{"compound": "BaO6RhRu", "space_group": "P312, no. 149", "method": "DFT (r2SCAN)", "remark": "without LO-TO splitting", "ω_max(Γ) [cm-1]": 657}
{"compound": "AlBOx glass (Al:B = 77:23)", "method": "r²SCAN+rVV10", "remark": "a learned potential made the glass", "density ρ [g/cm^3]": 2.936, "modulus of elasticity [GPa]": 139.170, "average number of nearest neighbors per cation": 4.346, "average bond distance [Å]": 1.748, "formation energy per atom [eV per atom]": -3.046}
{"compound": "Ga3Ni5Si2", "space_group": "Cmcm, no. 63", "method": "DFT (r2SCAN)", "CIELAB lightness": 73, "CIELAB a*": 1, "b*": 4, "chroma C*": 4}
{"compound": "Ba4SnTe5", "space_group": "I4/mmm, no. 139", "method": "r²SCAN+rVV10", "E_above_hull [meV atom⁻¹]": 48, "cohesive energy per atom [eV per atom]": 4.19, "density ρ [g/cm^3]": 5.27, "DFT+SOC formation energy [eV per atom]": -1.692}
{"compound": "Al6InN7", "space_group": "R3m, no. 160", "system": "+1% uniaxial strain along [0001]", "method": "DFT (r2SCAN)", "average strain perpendicular to the loading direction [%]": -0.163}
{"compound": "Ba3Lu2O9Tm2", "space_group": "R3, no. 146", "method": "DFT (r2SCAN)", "G [GPa]": 57, "modulus of elasticity [GPa]": 148}
{"compound": "LiP3Si2", "space_group": "Imm2, no. 44", "method": "PBEsol+D3(BJ)", "heat of formation [eV per atom]": -0.3}
{"compound": "TiPtTe4", "space_group": "P2/m", "system": "at 4 GPa", "method": "rev-vdW-DF2", "volume [Å³/atom]": 25}
{"compound": "GaO3Si", "space_group": "P-31m, no. 162", "system": "+0.75% shear strain between [1-100] and [0001]", "method": "DFT (r2SCAN)", "computed minimum direct band gap [eV]": 4.529}
{"compound": "CoF8GaLi2", "space_group": "Cmmm, no. 65", "method": "r²SCAN+U", "volume [Å³/atom]": 10}
{"compound": "O9Ta3Tl", "space_group": "P2_1/m, no. 11", "method": "DFT (r2SCAN)", "max. principal κL (300 K, BTE, r2SCAN) [W/m-K]": 3.81}
{"compound": "Au2BaCaZn2", "space_group": "P-3m1, no. 164", "method": "PET-MAD-S 1.6 (machine-learned potential)", "lowest optical phonon frequency at Γ (imaginary shown as negative) [cm-1]": 52.26}